DFT results

compound  space group  system  functional  computed E$_{g}$ (direct) [eV]
B$_{2}$NP  No. 187  at 1 GPa  HSE06@PBE  0.747